Nb3SiN [Cmcm, No. 63] by r2SCAN => magnetic moment 0.00 Bohr magnetons per atom
ThCr2Si2-type YIr2Si2 by r2SCAN => magnetic moment 0.00 Bohr magnetons per atom
FeRh3Ir [P2_1/m, No. 11] by r2SCAN => magnetic moment 0.00 Bohr magnetons per atom
Nb5Ga2Si [I4/mcm, No. 140] by PBEsol => magnetic moment 0.00 Bohr magnetons per atom
Rb5Pu3O12 [P-62m, No. 189] by r²SCAN+U => magnetic moment 0.25 Bohr magnetons per atom
La4InSn3 [Pmm2, No. 25] by r2SCAN => magnetic moment 0.00 Bohr magnetons per atom
Sr3Sn2O7 [Cmcm, No. 63] by r2SCAN => magnetic moment 0.00 Bohr magnetons per atom
Rb2CrO4 [Pnma] by r²SCAN+U => magnetic moment 0.00 Bohr magnetons per atom
SrCa3Sb4 [P-62m, No. 189] by r2SCAN => magnetic moment 0.00 Bohr magnetons per atom
HfZrFeRh [F-43m, No. 216] by r2SCAN => magnetic moment 0.27 Bohr magnetons per atom
NaMn5Cl12 [C2/m] by r²SCAN+U+rVV10 => magnetic moment 1.33 Bohr magnetons per atom
Mn2Rh3Bi [P-3m1, No. 164] by r2SCAN => magnetic moment 1.67 Bohr magnetons per atom
Be4MnO5 [Cmc21] by r²SCAN+U => magnetic moment 0.00 Bohr magnetons per atom
BiCuPtS2 [Cmc2_1, No. 36] by r2SCAN => magnetic moment 0.00 Bohr magnetons per atom
Ba2PtO2 [I4/mmm, No. 139] by r2SCAN => magnetic moment 0.00 Bohr magnetons per atom
V3Ni12Al [P4/mmm] by r2SCAN => magnetic moment 0.00 Bohr magnetons per atom